Calculated properties

Formula  Symmetry  Functional  Remark  Result
Ge3Si13  P1  r²SCAN+SOC  The undoped crystal's own electrons and holes change the coefficient by 10 μV/K or more up to 10¹⁹ per cm³ at 900 K, and the second set's often at heavier doping and lower temperature too. Those values hang on the gap, and on giving electrons and holes the same relaxation time. r2SCAN usually makes a gap too narrow. HSE06 gives these bands a gap of 1.07 eV  undoped conductivity over relaxation time (best conducting, 600 K) 0.0099 ×10¹⁸ per Ω m s; undoped conductivity over relaxation time (best conducting, 900 K) 0.20 ×10¹⁸ per Ω m s; undoped conductivity over relaxation time (second, 600 K) 0.0097 ×10¹⁸ per Ω m s; undoped conductivity over relaxation time (second, 900 K) 0.19 ×10¹⁸ per Ω m s; undoped conductivity over relaxation time (third, 600 K) 0.0092 ×10¹⁸ per Ω m s; undoped conductivity over relaxation time (third, 900 K) 0.18 ×10¹⁸ per Ω m s
Fe3Al2Si3  P-1  r²SCAN+SOC  The undoped crystal's own electrons and holes change the coefficient by 10 μV/K or more up to 10¹⁹ per cm³ at 600 K and up to 10²⁰ at 900 K, and the second set's often at heavier doping and lower temperature too. Those values hang on the gap, and on giving electrons and holes the same relaxation time. HSE06 gives these bands a gap of 1.00 eV  undoped conductivity over relaxation time (third, 300 K) 0.0015 ×10¹⁸ per Ω m s; undoped conductivity over relaxation time (third, 600 K) 0.21 ×10¹⁸ per Ω m s; undoped conductivity over relaxation time (third, 900 K) 1.2 ×10¹⁸ per Ω m s
ScTaS4  P2/m  r²SCAN+SOC  The undoped crystal's own electrons and holes change the coefficient by 10 μV/K or more up to 10¹⁸ per cm³ at 300 K, up to 10¹⁹ at 600 K and up to 10²⁰ at 900 K, and the second set's often at heavier doping and lower temperature too. Those values, of which some even have their sign reversed, hang on the gap, and on giving electrons and holes the same relaxation time. r2SCAN usually makes a gap too narrow. HSE06 gives these bands a gap of 0.70 eV  undoped conductivity over relaxation time (third, 300 K) 0.0024 ×10¹⁸ per Ω m s; undoped conductivity over relaxation time (third, 600 K) 0.16 ×10¹⁸ per Ω m s; undoped conductivity over relaxation time (third, 900 K) 0.94 ×10¹⁸ per Ω m s
LaTiO2N  I212121  r²SCAN+SOC  -  undoped conductivity over relaxation time (a, 900 K) 0.00093 ×10¹⁸ per Ω m s; undoped conductivity over relaxation time (b, 900 K) 0.0014 ×10¹⁸ per Ω m s; undoped conductivity over relaxation time (c, 900 K) 0.00030 ×10¹⁸ per Ω m s
SrMg2Bi2  P-3m1  r²SCAN+SOC  The undoped crystal's own electrons and holes change the coefficient by 10 μV/K or more up to 10¹⁸ per cm³ at 600 K and up to 10¹⁹ at 900 K, and the second set's often at heavier doping and lower temperature too. Those values hang on the gap, and on giving electrons and holes the same relaxation time. r2SCAN usually makes a gap too narrow. HSE06 gives these bands a gap of 0.50 eV  undoped conductivity over relaxation time (a, 300 K) 2e-05 ×10¹⁸ per Ω m s; undoped conductivity over relaxation time (a, 600 K) 0.023 ×10¹⁸ per Ω m s; undoped conductivity over relaxation time (a, 900 K) 0.31 ×10¹⁸ per Ω m s; undoped conductivity over relaxation time (c, 300 K) 1.1e-05 ×10¹⁸ per Ω m s; undoped conductivity over relaxation time (c, 600 K) 0.012 ×10¹⁸ per Ω m s; undoped conductivity over relaxation time (c, 900 K) 0.17 ×10¹⁸ per Ω m s
CdSe  R3m  HSE06+SOC  -  undoped conductivity over relaxation time (a, 900 K) 0.00066 ×10¹⁸ per Ω m s; undoped conductivity over relaxation time (c, 900 K) 0.00069 ×10¹⁸ per Ω m s
LaCuTeS  P21/c  r²SCAN+SOC  The undoped crystal's own electrons and holes change the coefficient by 10 μV/K or more up to 10¹⁸ per cm³ at 600 K and up to 10¹⁹ at 900 K, and the second set's often at heavier doping and lower temperature too. Those values hang on the gap, and on giving electrons and holes the same relaxation time. r2SCAN usually makes a gap too narrow. HSE06 gives these bands a gap of 0.87 eV  undoped conductivity over relaxation time (300 K) 3.6e-05 ×10¹⁸ per Ω m s; undoped conductivity over relaxation time (600 K) 0.018 ×10¹⁸ per Ω m s; undoped conductivity over relaxation time (900 K) 0.19 ×10¹⁸ per Ω m s
CdP2  I4122  HSE06+SOC  -  undoped conductivity over relaxation time (a, 900 K) 0.00081 ×10¹⁸ per Ω m s; undoped conductivity over relaxation time (c, 900 K) 0.0031 ×10¹⁸ per Ω m s
Cu2HgSnS4  Pmn21  HSE06+SOC  -  undoped conductivity over relaxation time (a, 600 K) 0.0028 ×10¹⁸ per Ω m s; undoped conductivity over relaxation time (a, 900 K) 0.058 ×10¹⁸ per Ω m s; undoped conductivity over relaxation time (b, 600 K) 0.0033 ×10¹⁸ per Ω m s; undoped conductivity over relaxation time (b, 900 K) 0.067 ×10¹⁸ per Ω m s; undoped conductivity over relaxation time (c, 600 K) 0.0034 ×10¹⁸ per Ω m s; undoped conductivity over relaxation time (c, 900 K) 0.071 ×10¹⁸ per Ω m s
BaYSe2F  P4/mmm  r²SCAN+SOC  -  undoped conductivity over relaxation time (900 K) 2.3e-05 ×10¹⁸ per Ω m s
Bi2Sb2Te3Se3  R3m  HSE06+SOC  -  undoped conductivity over relaxation time (300 K) 0.25 ×10¹⁸ per Ω m s; undoped conductivity over relaxation time (600 K) 1.0 ×10¹⁸ per Ω m s; undoped conductivity over relaxation time (900 K) 2.2 ×10¹⁸ per Ω m s
Ag3In(AsO4)2  C2/m  r²SCAN+SOC  The undoped crystal's own electrons and holes change the coefficient by 10 μV/K or more up to 10¹⁸ per cm³ at 600 K and up to 10¹⁹ at 900 K, and the second set's often at heavier doping and lower temperature too. Those values, of which some even have their sign reversed, hang on the gap, and on giving electrons and holes the same relaxation time. r2SCAN usually makes a gap too narrow. HSE06 gives these bands a gap of 2.00 eV  undoped conductivity over relaxation time (best conducting, 600 K) 0.0051 ×10¹⁸ per Ω m s; undoped conductivity over relaxation time (best conducting, 900 K) 0.12 ×10¹⁸ per Ω m s; undoped conductivity over relaxation time (second, 600 K) 0.0046 ×10¹⁸ per Ω m s; undoped conductivity over relaxation time (second, 900 K) 0.11 ×10¹⁸ per Ω m s; undoped conductivity over relaxation time (third, 600 K) 0.0042 ×10¹⁸ per Ω m s; undoped conductivity over relaxation time (third, 900 K) 0.099 ×10¹⁸ per Ω m s
Cu2HgSiSe4  Pmn21  r²SCAN+SOC  The undoped crystal's own electrons and holes change the coefficient by 10 μV/K or more up to 10¹⁹ per cm³ at 600 K and up to 10²⁰ at 900 K, and the second set's often at heavier doping and lower temperature too. Those values, of which some even have their sign reversed, hang on the gap, and on giving electrons and holes the same relaxation time. r2SCAN usually makes a gap too narrow. HSE06 gives these bands a gap of 1.01 eV  undoped conductivity over relaxation time (a, 300 K) 0.0057 ×10¹⁸ per Ω m s; undoped conductivity over relaxation time (a, 600 K) 0.26 ×10¹⁸ per Ω m s; undoped conductivity over relaxation time (a, 900 K) 1.1 ×10¹⁸ per Ω m s; undoped conductivity over relaxation time (b, 300 K) 0.0040 ×10¹⁸ per Ω m s; undoped conductivity over relaxation time (b, 600 K) 0.18 ×10¹⁸ per Ω m s; undoped conductivity over relaxation time (b, 900 K) 0.75 ×10¹⁸ per Ω m s
Cd2SnGeAs4  I-4  r²SCAN+SOC  The undoped crystal's own electrons and holes change the coefficient by 10 μV/K or more up to 10¹⁸ per cm³ at 300 K, up to 10¹⁹ at 600 K and up to 10²⁰ at 900 K, and the second set's often at heavier doping and lower temperature too. Those values, of which some even have their sign reversed, hang on the gap, and on giving electrons and holes the same relaxation time. r2SCAN usually makes a gap too narrow. HSE06 gives these bands a gap of 0.39 eV  undoped conductivity over relaxation time (300 K) 0.23 ×10¹⁸ per Ω m s; undoped conductivity over relaxation time (600 K) 0.78 ×10¹⁸ per Ω m s; undoped conductivity over relaxation time (900 K) 1.6 ×10¹⁸ per Ω m s
CuInZrSe2S  Cmcm  HSE06+SOC  -  undoped conductivity over relaxation time (a, 600 K) 0.0036 ×10¹⁸ per Ω m s; undoped conductivity over relaxation time (a, 900 K) 0.10 ×10¹⁸ per Ω m s; undoped conductivity over relaxation time (b, 600 K) 0.0025 ×10¹⁸ per Ω m s; undoped conductivity over relaxation time (b, 900 K) 0.062 ×10¹⁸ per Ω m s; undoped conductivity over relaxation time (c, 600 K) 0.0019 ×10¹⁸ per Ω m s; undoped conductivity over relaxation time (c, 900 K) 0.051 ×10¹⁸ per Ω m s
Sn2Se3S  P-1  r²SCAN+SOC  The undoped crystal's own electrons and holes change the coefficient by 10 μV/K or more up to 10¹⁸ per cm³ at 600 K and up to 10¹⁹ at 900 K, and the second set's often at heavier doping and lower temperature too. Those values, of which some even have their sign reversed, hang on the gap, and on giving electrons and holes the same relaxation time. r2SCAN usually makes a gap too narrow. HSE06 gives these bands a gap of 1.06 eV  undoped conductivity over relaxation time (600 K) 0.017 ×10¹⁸ per Ω m s; undoped conductivity over relaxation time (900 K) 0.31 ×10¹⁸ per Ω m s
Dy2CdGe2  P4/mbm  r²SCAN+SOC  The undoped crystal's own electrons and holes change the coefficient by 10 μV/K or more up to 10²¹ per cm³ at 300 K, up to 10²¹ at 600 K and up to 10²¹ at 900 K, and the second set's often at heavier doping and lower temperature too. Those values hang on the overlap, and on giving electrons and holes the same relaxation time. r2SCAN can close a real gap. In the DFT code and without spin-orbit coupling, HSE06 gives these bands no gap  undoped conductivity over relaxation time (300 K) 180 ×10¹⁸ per Ω m s; undoped conductivity over relaxation time (600 K) 180 ×10¹⁸ per Ω m s; undoped conductivity over relaxation time (900 K) 170 ×10¹⁸ per Ω m s
Cu2SO4  Fddd  r²SCAN+SOC  -  undoped conductivity over relaxation time (900 K) 0.00075 ×10¹⁸ per Ω m s
LiMg2Ga  Fm-3m  r²SCAN+SOC  The undoped crystal's own electrons and holes change the coefficient by 10 μV/K or more up to 10²¹ per cm³ at 300 K, up to 10²¹ at 600 K and up to 10²¹ at 900 K, and the second set's often at heavier doping and lower temperature too. Those values, of which some even have their sign reversed, hang on the overlap, and on giving electrons and holes the same relaxation time. r2SCAN can close a real gap. HSE06 gives these bands no gap  undoped conductivity over relaxation time (300 K) 290 ×10¹⁸ per Ω m s; undoped conductivity over relaxation time (600 K) 290 ×10¹⁸ per Ω m s; undoped conductivity over relaxation time (900 K) 300 ×10¹⁸ per Ω m s
CuGeAsS  R3m  HSE06+SOC  -  undoped conductivity over relaxation time (a, 300 K) 0.0010 ×10¹⁸ per Ω m s; undoped conductivity over relaxation time (a, 600 K) 0.13 ×10¹⁸ per Ω m s; undoped conductivity over relaxation time (a, 900 K) 0.88 ×10¹⁸ per Ω m s; undoped conductivity over relaxation time (c, 300 K) 0.00039 ×10¹⁸ per Ω m s; undoped conductivity over relaxation time (c, 600 K) 0.055 ×10¹⁸ per Ω m s; undoped conductivity over relaxation time (c, 900 K) 0.42 ×10¹⁸ per Ω m s
Ag2In2Te3S  C2  r²SCAN+SOC  The undoped crystal's own electrons and holes change the coefficient by 10 μV/K or more up to 10¹⁸ per cm³ at 600 K and up to 10¹⁹ at 900 K, and the second set's often at heavier doping and lower temperature too. Those values, of which some even have their sign reversed, hang on the gap, and on giving electrons and holes the same relaxation time. r2SCAN usually makes a gap too narrow. HSE06 gives these bands a gap of 0.94 eV  undoped conductivity over relaxation time (300 K) 3.6e-05 ×10¹⁸ per Ω m s; undoped conductivity over relaxation time (600 K) 0.018 ×10¹⁸ per Ω m s; undoped conductivity over relaxation time (900 K) 0.18 ×10¹⁸ per Ω m s
WMo2Te2Se4  P3m1  HSE06+SOC  -  undoped conductivity over relaxation time (600 K) 0.0094 ×10¹⁸ per Ω m s; undoped conductivity over relaxation time (900 K) 0.12 ×10¹⁸ per Ω m s
CuAu-ordered Ga2SbAs  -  r²SCAN+SOC  The undoped crystal's own electrons and holes change the coefficient by 10 μV/K or more up to 10¹⁹ per cm³ at 600 K and up to 10¹⁹ at 900 K, and the second set's often at heavier doping and lower temperature too. Those values, of which some even have their sign reversed, hang on the gap, and on giving electrons and holes the same relaxation time. r2SCAN usually makes a gap too narrow. HSE06 gives these bands a gap of 0.47 eV  undoped conductivity over relaxation time (a, 300 K) 0.031 ×10¹⁸ per Ω m s; undoped conductivity over relaxation time (a, 600 K) 0.38 ×10¹⁸ per Ω m s; undoped conductivity over relaxation time (a, 900 K) 1.4 ×10¹⁸ per Ω m s; undoped conductivity over relaxation time (c, 300 K) 0.027 ×10¹⁸ per Ω m s; undoped conductivity over relaxation time (c, 600 K) 0.35 ×10¹⁸ per Ω m s; undoped conductivity over relaxation time (c, 900 K) 1.3 ×10¹⁸ per Ω m s
Sb2SeS2  C2/m  r²SCAN+SOC  The undoped crystal's own electrons and holes change the coefficient by 10 μV/K or more up to 10¹⁸ per cm³ at 900 K, and the second set's often at heavier doping and lower temperature too. Those values hang on the gap, and on giving electrons and holes the same relaxation time. r2SCAN usually makes a gap too narrow. HSE06 gives these bands a gap of 1.36 eV  undoped conductivity over relaxation time (600 K) 0.00026 ×10¹⁸ per Ω m s; undoped conductivity over relaxation time (900 K) 0.015 ×10¹⁸ per Ω m s
MgHg3Se4  I-42m  r²SCAN+SOC  The undoped crystal's own electrons and holes change the coefficient by 10 μV/K or more up to 10¹⁹ per cm³ at 600 K and up to 10²⁰ at 900 K, and the second set's often at heavier doping and lower temperature too. Those values, of which some even have their sign reversed, hang on the gap, and on giving electrons and holes the same relaxation time. r2SCAN usually makes a gap too narrow. HSE06 gives these bands a gap of 0.69 eV  undoped conductivity over relaxation time (a, 300 K) 0.013 ×10¹⁸ per Ω m s; undoped conductivity over relaxation time (a, 600 K) 0.32 ×10¹⁸ per Ω m s; undoped conductivity over relaxation time (a, 900 K) 1.1 ×10¹⁸ per Ω m s; undoped conductivity over relaxation time (c, 300 K) 0.012 ×10¹⁸ per Ω m s; undoped conductivity over relaxation time (c, 600 K) 0.30 ×10¹⁸ per Ω m s; undoped conductivity over relaxation time (c, 900 K) 1.0 ×10¹⁸ per Ω m s
AuTe2Cl  Cmcm  HSE06+SOC  -  undoped conductivity over relaxation time (300 K) 21 ×10¹⁸ per Ω m s; undoped conductivity over relaxation time (600 K) 24 ×10¹⁸ per Ω m s; undoped conductivity over relaxation time (900 K) 29 ×10¹⁸ per Ω m s
ZnGa2Te3Se  P1  r²SCAN+SOC  -  undoped conductivity over relaxation time (600 K) 2.6e-05 ×10¹⁸ per Ω m s; undoped conductivity over relaxation time (900 K) 0.0027 ×10¹⁸ per Ω m s
Rb2Pd3S4  Fmmm  r²SCAN+SOC  The undoped crystal's own electrons and holes change the coefficient by 10 μV/K or more up to 10¹⁸ per cm³ at 900 K, and the second set's often at heavier doping and lower temperature too. Those values hang on the gap, and on giving electrons and holes the same relaxation time. r2SCAN usually makes a gap too narrow. HSE06 gives these bands a gap of 2.20 eV  undoped conductivity over relaxation time (900 K) 0.0037 ×10¹⁸ per Ω m s
KZn4P3  R-3m  r²SCAN+SOC  The undoped crystal's own electrons and holes change the coefficient by 10 μV/K or more up to 10¹⁸ per cm³ at 600 K and up to 10¹⁹ at 900 K, and the second set's often at heavier doping and lower temperature too. Those values, of which some even have their sign reversed, hang on the gap, and on giving electrons and holes the same relaxation time. r2SCAN usually makes a gap too narrow. HSE06 gives these bands a gap of 1.17 eV  undoped conductivity over relaxation time (600 K) 0.015 ×10¹⁸ per Ω m s; undoped conductivity over relaxation time (900 K) 0.26 ×10¹⁸ per Ω m s
IrS2  Pnma  r²SCAN+SOC  The undoped crystal's own electrons and holes change the coefficient by 10 μV/K or more up to 10¹⁸ per cm³ at 600 K and up to 10²⁰ at 900 K, and the second set's often at heavier doping and lower temperature too. Those values hang on the gap, and on giving electrons and holes the same relaxation time. r2SCAN usually makes a gap too narrow. HSE06 gives these bands a gap of 1.11 eV  undoped conductivity over relaxation time (300 K) 2.5e-05 ×10¹⁸ per Ω m s; undoped conductivity over relaxation time (600 K) 0.026 ×10¹⁸ per Ω m s; undoped conductivity over relaxation time (900 K) 0.32 ×10¹⁸ per Ω m s
K2S3  Cmc21  r²SCAN+SOC  -  undoped conductivity over relaxation time (900 K) 0.00083 ×10¹⁸ per Ω m s
TaMoN  P4/nmm  r²SCAN+SOC  The undoped crystal's own electrons and holes change the coefficient by 10 μV/K or more up to 10²¹ per cm³ at 300 K, up to 10²¹ at 600 K and up to 10²¹ at 900 K, and the second set's often at heavier doping and lower temperature too. Those values hang on the overlap, and on giving electrons and holes the same relaxation time. r2SCAN can close a real gap. HSE06 gives these bands no gap  undoped conductivity over relaxation time (300 K) 600 ×10¹⁸ per Ω m s; undoped conductivity over relaxation time (600 K) 590 ×10¹⁸ per Ω m s; undoped conductivity over relaxation time (900 K) 580 ×10¹⁸ per Ω m s